Simulation summary

With MACE-MPA-0 (machine-learned potential), we obtain for intermetallic Ni₇Pt₂ (P-62m) a ΔEf of 0.05 eV atom⁻¹. Calculations on Sr₂BiSbO₂S₃ (P-1) (P-1-type order, 60% pairs of dissimilar atoms) with DFT-r2SCAN yield a ΔEf of -1.73 eV atom⁻¹. When Ca2Fe2O5 (Pnma) is measured, the formation enthalpy is -2133.8 kJ/mol (298 K). With RPBE, we obtain for srebrodolskite (dicalcium ferrite) a ΔEf of -1.95 eV atom⁻¹. With DFT-r2SCAN, we obtain for Ti₄CBi₂ (I4/mmm) a ΔEf of -0.46 eV atom⁻¹. With DFT-HSE06, we obtain for BaGeTeO₆ (P312) a ΔEf of -1.83 eV atom⁻¹. Calculations on RbAuUTeSe₂ (Cmcm) with r²SCAN+rVV10 yield a ΔEf of -1.13 eV atom⁻¹. Calculations on intermetallic Sc₈Ni₂Ru (C2/m) with DFT-r2SCAN yield a ΔEf of -0.33 eV atom⁻¹. Experiment gives Cr2Al (C11, I4/mmm) a formation enthalpy of -32.7 kJ/mol, or -0.113 eV/atom. With r²SCAN+rVV10, we obtain for intermetallic Cr₂Al (P-3m1) a ΔEf of -0.15 eV atom⁻¹. Calculations on Ti₂AlC MAX phase (P6₃/mmc) with optB86b-vdW yield a ΔEf of -0.76 eV atom⁻¹. With DFT-r2SCAN, we obtain for Rb₄CuSi₂O₇ (P-1) a ΔEf of -2.25 eV atom⁻¹. When Cu3Al (phase not stated) is measured, the formation enthalpy is -16.8 kcal/mol (298 K). With LAK, we obtain for intermetallic Cu₃Al (P6₃/mmc) (remark: doubtful: it includes the strain energy of another functional's geometry) a ΔEf of -0.16 eV atom⁻¹. As measured, NaVO3 (C2/c) has a formation enthalpy of -1147 kJ/mol (monoclinic, 298 K). With DFT-r2SCAN, we obtain for α-sodium metavanadate a ΔEf of -2.50 eV atom⁻¹. With DFT-HSE06, we obtain for Ge₂Se (Cmmm) a ΔEf of -0.13 eV atom⁻¹. With PET-OMAD-S (machine-learned potential), we obtain for RbIrS2 (R-3m) a ΔEf of -0.75 eV atom⁻¹. With SevenNet-0 (machine-learned potential), we obtain for the lead tin zinc telluride PbSnZnTe₃ (I4mm) a ΔEf of -0.31 eV atom⁻¹. Calculations on ZrSnS₂Te₂ (Cc) with DFT-PBEsol yield a ΔEf of -0.72 eV atom⁻¹. With DFT-PBEsol, we obtain for TiFe4In (F-43m) (remark: doubtful) a ΔEf of -0.19 eV atom⁻¹. Calculations on the magnesium zinc selenide MgZnSe₂ (P3m1) with DFT-PBEsol yield a ΔEf of -0.92 eV atom⁻¹. With r²SCAN+rVV10, we obtain for C₁₀H₁₀Cl₆OZr (P-1) a ΔEf of -0.56 eV atom⁻¹. As measured, Sc2O2S (P63/mmc) has a formation enthalpy of -1828 kJ/mol, or -3.789 eV/atom (hexagonal, 298 K). Calculations on scandium oxysulfide (P6₃/mmc) with DFT-r2SCAN yield a ΔEf of -3.34 eV atom⁻¹. Calculations on Tl₂TeCl₄Br₂ (I4/m) with DFT-HSE06 yield a ΔEf of -0.79 eV atom⁻¹. With DFT-r2SCAN, we obtain for the scandium cobalt arsenide Sc₂CoAs (Amm2) a ΔEf of -0.86 eV atom⁻¹. With r²SCAN+U, we obtain for the nickel iron rhodium oxide Ni₂FeRhO₆ (R3) a ΔEf of -1.18 eV atom⁻¹. With DFT-r2SCAN, we obtain for the niobium germanide Nb₁₀Ge₇ (P-3m1) a ΔEf of -0.52 eV atom⁻¹. With DFT-HSE06, we obtain for CrP₂Se₆ (R3) (remark: doubtful: it includes the strain energy of another functional's geometry) a ΔEf of -0.26 eV atom⁻¹. Experiment gives GdCl3 (P63/m) a formation enthalpy of -241 kcal/mol, or -2.61 eV/atom (298 K, critical evaluation of experiments). Calculations on GdCl3 (P63/m) with DFT-r2SCAN yield a ΔEf of -2.60 eV atom⁻¹. Calculations on intermetallic CaAg₆Al₆ (Immm) with DFT-r2SCAN yield a ΔEf of -0.16 eV atom⁻¹. With DFT-PBEsol, we obtain for Cs₃Na₃Be₃(BO₃)₄ (R3m) a ΔEf of -2.27 eV atom⁻¹. Calculations on the scandium bismuth sulfide Sc₂BiS (R-3m) with DFT-HSE06 (remark: doubtful: it includes the strain energy of another functional's geometry) yield a ΔEf of -1.36 eV atom⁻¹. Calculations on TiPtS4 (I41md) with DFT-r2SCAN yield a ΔEf of -0.74 eV atom⁻¹. With DFT-r2SCAN, we obtain for intermetallic Sr₆RhGa₂ (P-62m) a ΔEf of -0.26 eV atom⁻¹. With MACE-MPA-0 (machine-learned potential), we obtain for the barium calcium palladium silicide BaCaPd₂Si₂ (P4mm) a ΔEf of -0.64 eV atom⁻¹.